Computed values

With WC, we obtain for BaK2O8W2 [R-3m, rhombohedral] (remark: doubtful) a m_h* (harmonic average over directions) of 3.810 m_e. Calculations on Zn2SiO4 [R-3] with r2SCAN+D3(BJ) yield a m_h* (harmonic average over directions) of 2.846 m_e. With vdW-DF, we obtain for Cs2NiTe2 [C2/m] a m_h* (harmonic average over directions) of 1.864 m_e. With MS-PBEl, we obtain for In2S5 [C2/m, monoclinic] (remark: doubtful) a m_h* (harmonic average over directions) of 1.327 m_e. Calculations on a 2D slab of 4H-Br2Cd (1 layer) with HSE12s (remark: doubtful) yield a m_h* (harmonic average over directions) of 1.006 m_e. Calculations on B2O9S2 [C2, monoclinic] (+1.5% biaxial strain in the (001) plane, other dimensions held) with r2SCAN+D3(BJ) yield a m_h* (harmonic average over directions) of 2.630 m_e, a total energy per atom referenced to zero strain of 2.015 meV per atom and an avg. in-plane stress (+ = tension) of 2.790 GPa. Calculations on Ba5AsP7 [Cm] with PBEsol yield a m_h* (harmonic average over directions) of 0.697 m_e, an arithmetic mean of the Voigt and Reuss shear moduli of 21.51 GPa, a Young's modulus (Voigt–Reuss–Hill average) of 54.82 GPa, a Poisson's ratio from the Hill-averaged bulk and shear moduli of 0.274 and a longitudinal wave velocity of the polycrystalline aggregate of 4.015 km s⁻¹. With r2SCAN, we obtain for F6MnTi [Fm-3m, cubic] (-1.5% biaxial strain in the (111) plane) (remark: doubtful) a m_h* (harmonic average over directions) of 1.396 m_e. Calculations on CaGa2O4 [P21/m, monoclinic] with LMBJ (remark: doubtful) yield a m_h* (harmonic average over directions) of 2.250 m_e. With GLLB-SC, we obtain for AsHf2KO6 [Amm2, orthorhombic] (remark: doubtful) a m_h* (harmonic average over directions) of 2.587 m_e. Calculations on AsBa2O6Sc [Fm-3m, cubic] with r2SCAN (remark: doubtful) yield a m_h* (harmonic average over directions) of 1.305 m_e. Calculations on β-Cl3NY2 [C2/m, monoclinic] with r2SCAN yield a m_h* (harmonic average over directions) of 2.562 m_e.